DFT results

Crystal	Space group	Functional	Remark	Result
trigonal Al2Ga2P3As	P3m1, #156	GGA-PBEsol	-	unit-cell volume 166.9 Å³; number of atoms in the cell 8; volume per atom 20.86 Å³
monoclinic Cu2HgGeTe4	C2, #5	PET-MAD-S 1.6 (machine-learned potential)	-	unit-cell volume (16 atoms) 461.6 Å³
tetragonal CsAgCdTe2	I-4m2, #119	r2SCAN meta-GGA	-	unit-cell volume 344.0 Å³; number of formula units Z 2
orthorhombic SrAg2SnSe4	Ama2, #40	HSEsol	-	unit-cell volume 857.3 Å³; number of atoms in the cell 32
orthorhombic SnHg2Cd2S5	Imm2, #44	r2SCAN meta-GGA	-	unit-cell volume 543.9 Å³; number of formula units Z 2
LiLa4AuO8	Cmmm	SevenNet-0+D3(BJ) (machine-learned potential)	-	unit-cell volume 393.1 Å³; number of atoms in the cell 28
rhombohedral Sn2GaO	R3m, #160	r2SCAN+D3(BJ)-ATM	-	unit-cell volume (hexagonal axes) 245.1 Å³; number of formula units Z 3
monoclinic HfVO4	P2_1/c, #14	r2SCAN meta-GGA	-	unit-cell volume (Z = 4) 255.2 Å³
rock-salt ZrN	-	TPSS	-	unit-cell volume 96.81 Å³; number of atoms in the cell 8
tetragonal BiVTeO6	P-42_1m, #113	r2SCAN meta-GGA	-	unit-cell volume (18 atoms) 251.5 Å³; volume per atom 13.97 Å³
SrGeN2O8	C2/m	r2SCAN meta-GGA	-	unit-cell volume (24 atoms) 257.2 Å³; volume per atom 10.72 Å³
orthorhombic Na4AgInH8	Cmmm, #65	WC	doubtful: it relaxed to a cell whose proportions differ from the given one's by over 8%	unit-cell volume 395.8 Å³; number of atoms in the cell 28; volume per atom 14.14 Å³